TbAl2Ge2 in P-3m1
functional: r²SCAN
hyperbolic spectral bandwidth Δ(ħω): 0.57 eV
avg. Im ε_inter for λ from 800 to 2500 nm: 16

trigonal Mg2Rh3Ga in P-3m1, no. 164
functional: r²SCAN
hyperbolic spectral bandwidth Δ(ħω): 0.00 eV
avg. Im ε_inter for λ from 800 to 2500 nm: 17

monoclinic Zr2Ti3Co2 in C2/m, no. 12
functional: r²SCAN
hyperbolic spectral bandwidth Δ(ħω): 0.00 eV
avg. Im ε_inter for λ from 800 to 2500 nm: 43

tetragonal CaPdAl3 in I4mm, no. 107
functional: r²SCAN
hyperbolic spectral bandwidth Δ(ħω): 0.00 eV
avg. Im ε_inter for λ from 800 to 2500 nm: 31